According to r2SCANh, hexagonal Mg2Sn3O8 (P63mc) has a conventional cell volume (26 atoms) of 312.3 Å³.
At the r2SCAN+rVV10 level, rhombohedral TlCa3I8 (R-3m) shows a conventional cell volume (hexagonal axes) of 1453 Å³ and a number of atoms in the cell of 36.
At the hybrid DFT (HSE06) level, beta-Fe2O(PO4) (I41/amd) shows a conventional cell volume (Z = 4) of 358.1 Å³.
According to DFT-PBEsol, orthorhombic Cu2GeSe3 (Cmc21) has a conventional cell volume of 507.3 Å³ and a number of atoms in the cell of 24.
At the HISS level, tetragonal ZrMoSi6 (P4/mmm) shows a conventional cell volume of 115.5 Å³ and a number of formula units Z of 1.
According to DFT (LDA), tetragonal GeBiSbTe4 (I-4m2) has a conventional cell volume of 436.4 Å³ and a number of atoms in the cell of 14.
According to r2SCAN+D3(BJ)-ATM, cubic Ag2Sb (Fm-3m) has a conventional cell volume of 274.7 Å³ and a number of formula units Z of 4.
At the TPSS level, HfAuCu (P4/nmm) shows a conventional cell volume of 99.94 Å³ and a number of formula units Z of 2.
According to DFT-PBE, hexagonal KCdCO3F (P-6m2) has a conventional cell volume of 101.9 Å³, a number of atoms in the cell of 7 and a volume per atom of 14.56 Å³.
At the DFT-PBE level, A15 V3Al shows a conventional cell volume (Z = 2) of 111.9 Å³.
At the DFT-PBE level, cubic Sc6Ni16Si7 (Fm-3m) shows a conventional cell volume of 1491 Å³ and a number of formula units Z of 4.
At the DFT-PBEsol level, rhombohedral VCrB4 (R3m) shows a conventional cell volume (hexagonal axes) of 142.6 Å³, a number of formula units Z of 3 and a volume per atom of 7.920 Å³.
According to DFT (r2SCAN), tetragonal Nb3Fe2 (P4/mmm) has a conventional cell volume of 154.1 Å³ and a number of formula units Z of 2.
According to r2SCAN+rVV10, rhombohedral GeSb2Te4 (R3m) has a conventional cell volume (hexagonal axes, Z = 3) of 656.3 Å³.
At the r2SCAN+D4 level, triclinic AlGeTe3 (P-1) shows a conventional cell volume of 331.0 Å³ and a number of formula units Z of 2.
At the DFT (r2SCAN) level, LaTaAsO (P4/nmm) shows a conventional cell volume of 155.6 Å³, a number of formula units Z of 2 and a volume per atom of 19.45 Å³.